DFT (PBE) predicts that InGa2Al2Sb4As (space group Cm) has a cell volume of 595.7 Å³ and a number of formula units Z of 2.